{"formula": "Au4 La1 Pd1", "sg": "P-6m2", "xc": "PBEsol + SOC", "λ": 0.40, "partial λ of the lowest three phonon branches relative to λ_tot [%]": 44, "superconducting transition temperature [K]": 0.12, "T_c (anisotropic) [K]": 0.14, "superconducting transition temperature from the McMillan formula [K]": 0.13, "Allen–Dynes T_c [K]": 0.14}
{"formula": "C1 N1 Ti6", "sg": "P-31c", "xc": "r²SCAN", "λ": 0.84, "partial λ of the lowest three phonon branches relative to λ_tot [%]": 14, "superconducting transition temperature [K]": 10, "T_c (anisotropic) [K]": 11, "superconducting transition temperature from the McMillan formula [K]": 11, "Allen–Dynes T_c [K]": 12}
{"formula": "ZrGe (zirconium monogermanide)", "sg": "Pnma", "xc": "r²SCAN", "λ": 0.13, "partial λ of the lowest three phonon branches relative to λ_tot [%]": 15, "superconducting transition temperature [K]": 0.00, "T_c (anisotropic) [K]": 0.00, "γ (with electron-phonon mass enhancement) [mJ/(K² mol of formula units)]": 0.88, "D(E_F) including both spins [per eV per atom]": 0.17}
{"formula": "Ag1 Sr1", "sg": "Pnma", "xc": "r²SCAN", "λ": 0.20, "partial λ of the lowest three phonon branches relative to λ_tot [%]": 14, "superconducting transition temperature [K]": 0.00, "T_c (anisotropic) [K]": 0.00, "γ (with electron-phonon mass enhancement) [mJ/(K² mol of formula units)]": 3.1, "D(E_F) including both spins [per eV per atom]": 0.54}
{"formula": "cubic ZrPt3", "xc": "r²SCAN", "λ": 0.06, "partial λ of the lowest three phonon branches relative to λ_tot [%]": 28, "superconducting transition temperature [K]": 0.00, "T_c (anisotropic) [K]": 0.00, "γ (with electron-phonon mass enhancement) [mJ/(K² mol of formula units)]": 1.2, "D(E_F) including both spins [per eV per atom]": 0.12}
{"formula": "In1 Lu1 Pt1", "sg": "P-62m", "xc": "r²SCAN", "λ": 0.51, "partial λ of the lowest three phonon branches relative to λ_tot [%]": 25, "superconducting transition temperature [K]": 0.82, "T_c (anisotropic) [K]": 0.90, "superconducting transition temperature from the McMillan formula [K]": 0.94, "Allen–Dynes T_c [K]": 0.96}
{"formula": "Ge2 Mg1 Y2", "sg": "P4/mbm", "xc": "r²SCAN", "λ": 0.19, "partial λ of the lowest three phonon branches relative to λ_tot [%]": 8, "superconducting transition temperature [K]": 0.00, "T_c (anisotropic) [K]": 0.00, "γ (with electron-phonon mass enhancement) [mJ/(K² mol of formula units)]": 3.3, "D(E_F) including both spins [per eV per atom]": 0.24}
{"formula": "Ca2 Pt3 Zn1", "sg": "R-3m", "xc": "PBEsol + SOC", "λ": 0.19, "partial λ of the lowest three phonon branches relative to λ_tot [%]": 32, "superconducting transition temperature [K]": 0.00, "T_c (anisotropic) [K]": 0.00, "γ (with electron-phonon mass enhancement) [mJ/(K² mol of formula units)]": 5.2, "D(E_F) including both spins [per eV per atom]": 0.31}
{"formula": "Co2FeGa", "sg": "P4/mmm", "xc": "PBEsol", "spin-resolved e-ph coupling parameter λ (minority spin)": 0.11, "transport EPC parameter in the minority spin channel": 0.13}
{"formula": "MAX-phase Ta2GaC", "xc": "r²SCAN", "λ": 0.44, "partial λ of the lowest three phonon branches relative to λ_tot [%]": 19, "superconducting transition temperature [K]": 0.69, "T_c (anisotropic) [K]": 0.74, "superconducting transition temperature from the McMillan formula [K]": 0.80, "Allen–Dynes T_c [K]": 0.81}
{"formula": "Heusler Ni2HfSn", "xc": "r²SCAN", "λ": 0.52, "partial λ of the lowest three phonon branches relative to λ_tot [%]": 63, "superconducting transition temperature [K]": 0.98, "T_c (anisotropic) [K]": 1.0, "superconducting transition temperature from the McMillan formula [K]": 1.1, "Allen–Dynes T_c [K]": 1.1}
{"formula": "TiPt5Ga", "sg": "P4/mmm", "xc": "PBEsol + SOC", "λ": 0.18, "partial λ of the lowest three phonon branches relative to λ_tot [%]": 27, "superconducting transition temperature [K]": 0.00, "T_c (anisotropic) [K]": 0.00, "γ (with electron-phonon mass enhancement) [mJ/(K² mol of formula units)]": 7.6, "D(E_F) including both spins [per eV per atom]": 0.39}
{"formula": "N1 Sn3 Zr5", "sg": "P63/mcm", "xc": "r²SCAN", "λ": 0.44, "partial λ of the lowest three phonon branches relative to λ_tot [%]": 14, "superconducting transition temperature [K]": 0.54, "T_c (anisotropic) [K]": 0.54, "superconducting transition temperature from the McMillan formula [K]": 0.62, "Allen–Dynes T_c [K]": 0.63}
{"formula": "P3 Pd7", "sg": "R-3", "xc": "PBEsol", "λ": 0.51, "partial λ of the lowest three phonon branches relative to λ_tot [%]": 26, "superconducting transition temperature [K]": 0.75, "T_c (anisotropic) [K]": 0.79, "superconducting transition temperature from the McMillan formula [K]": 0.91, "Allen–Dynes T_c [K]": 0.93, "experiment": "superconducting temperature 1 K (rhombohedral, high-temperature form)"}
{"formula": "C15 CaPd2", "sg": "Fd-3m", "xc": "r²SCAN", "λ": 0.23, "partial λ of the lowest three phonon branches relative to λ_tot [%]": 41, "superconducting transition temperature [K]": 0.00, "T_c (anisotropic) [K]": 0.00, "γ (with electron-phonon mass enhancement) [mJ/(K² mol of formula units)]": 5.4, "D(E_F) including both spins [per eV per atom]": 0.63}
{"formula": "Ba3 Ir4 Sn4", "sg": "I-43m", "xc": "PBEsol + SOC", "λ": 0.42, "partial λ of the lowest three phonon branches relative to λ_tot [%]": 15, "superconducting transition temperature [K]": 0.30, "T_c (anisotropic) [K]": 0.33, "superconducting transition temperature from the McMillan formula [K]": 0.35, "Allen–Dynes T_c [K]": 0.35}